| Formula | Symmetry | Method | Remark | Result |
|---|---|---|---|---|
| Ag2PdO2 | Immm, no. 71 | DFT (r2SCAN) | - | density 8.63 g/cm³; cohesive energy 3.42 eV/atom |
| glassy Hf–Al–O–N (24.1 at.% Hf, 16 at.% Al, 35.3 at.% O and 24.6 at.% N) | - | r2SCAN+rVV10 | a learned potential made the glass | density 7.723 g/cm³; Young's modulus 169.082 GPa; mean coordination of the cations 5.238; mean bond length 2.034 Å; formation energy -2.676 eV/atom |